1. Ti3SnN2 in P6_3/mmc: r2SCAN+DMFT at 600 K with no U on the anions DMFT optical spectral weight below 0.5 eV relative to band theory 98 %, T_vis of a 10 nm metal film from DMFT 29 %, DMFT solar absorptance of a flat surface 36.7 %, DMFT-calculated linear absorption coefficient for 5000 nm light 35.5 per μm, reflectivity at 5000 nm (DMFT) 90 %, Eg from paramagnetic DMFT optics 0.0 eV